First-principles data

With r²SCAN, we obtain for MnNi2 in Immm a net magnetic moment per formula unit of 0.00 μB. Calculations on Sr2BiAlO5 in P2_1 with r²SCAN yield a magnetic moment of 0.00 μB per formula unit. With r²SCAN+U, we obtain for MgCrO4 (magnesium chromate(VI)) in Cmcm a net moment per formula unit of 0.00 μB. Calculations on MnPd2Al in I4/mmm with GGA-PBEsol (remark: not the ground state) yield a magnetic moment of 0.00 μB/formula unit. Calculations on Ni5Ga2C in Cmmm with r²SCAN (remark: the magnetic order is undecided) yield a magnetic moment of 0.11 μB per formula unit. Calculations on Ag3Sn in Pm-3m with r²SCAN yield a total magnetic moment per formula unit of 0.00 μB. With LDA (VWN), we obtain for CoBiO3 in Pm-3m (remark: another spin order may be lower) a total magnetic moment of 1.31 μB/formula unit. Calculations on PtNi in R-3m with GGA-PBEsol yield a net moment per formula unit of 0.95 μB. With r²SCAN+rVV10, we obtain for ScP3O9 (scandium metaphosphate) in Cc a magnetic moment per formula unit of 0.00 μB. Calculations on K3AgAu2Bi2 in C2/m with r²SCAN+rVV10 yield a magnetic moment of 0.00 μB/formula unit. With r²SCAN, we obtain for NaTl2PO4 in P21/m a total magnetic moment per formula unit of 0.00 μB. Calculations on Ca5Si3 in I4/mcm with r²SCAN yield a net magnetic moment of 0.00 μB per formula unit. Calculations on Fe2Ni in P-3m1 with r²SCAN yield a magnetic moment of 6.32 μB per formula unit. Calculations on V2MoO7 in Pa-3 with r²SCAN yield a total magnetic moment of 0.00 μB per formula unit. With r²SCAN, we obtain for CaZrPt in F-43m (remark: the magnetic order is undecided) a total spin moment of 0.00 μB/formula unit. Calculations on RbTl4F5 in R3 with PBE0 yield a magnetic moment of 0.00 μB/formula unit. With GGA-PBEsol, we obtain for V2Zn5In in C222 (remark: another spin order may be lower) a magnetic moment of 4.85 μB/formula unit. Calculations on Fe2CoPd3 in P2/m with r²SCAN+rVV10 (remark: another spin order may be lower) yield a magnetic moment of 9.55 μB/formula unit. Calculations on PtRhO4 in P2/m with r²SCAN (remark: the magnetic order is undecided) yield a magnetic moment of 1.00 μB/formula unit. With r²SCAN, we obtain for SrSc4HfN6 in P-3m1 a magnetic moment of 0.00 μB/formula unit. With r²SCAN, we obtain for Sm2Zr2O5SeS in P4/nmm (remark: 4f moments left out) a magnetic moment of 0.00 μB/formula unit. Calculations on Cs2Li5Zn2Cl11 in C2 with r²SCAN yield a magnetic moment of 0.00 μB per formula unit. With r²SCAN+rVV10, we obtain for Mg10(CN2)9BrCl in P-3m1 a magnetic moment of 0.00 μB per formula unit. Calculations on CaTaS3 in Cmcm with rev-vdW-DF2 yield a magnetic moment of 0.00 μB/formula unit.